Simulation summary

At the the study of doping limits (r²SCAN+rVV10, against HSE06's band edges) level, HoH2Cl (R-3m) shows a depth of the n-type pinning level below the bottom of the conduction band of 0.33 eV, a p-type doping limit relative to the valence band maximum of 0.32 eV and a lower of the n-type and p-type doping limits of 0.32 eV. At the the study of doping limits (r²SCAN, against HSE06's band edges) level, triclinic Ba4TaN4 (P-1, No. 2) shows a depth of the n-type pinning level below the bottom of the conduction band of -0.16 eV.